Computed values

| Formula | Space group | Method | Result |
|---|---|---|---|
| NbNi₂Ga | Immm, no. 71 | PBEsol | cell volume V (8 atoms) 103.2 Å³ |
| paraelectric LiNbO3 | R-3c | r²SCAN | cell volume V (hexagonal axes, Z = 6) 318.6 Å³ |